Calculated properties

[PBEsol+DMFT] NiPtFeMo, slab model of the (100) surface, about 7 Å thick, with Ru for the outermost Fe: γ = 23.020 mJ/(mol K²)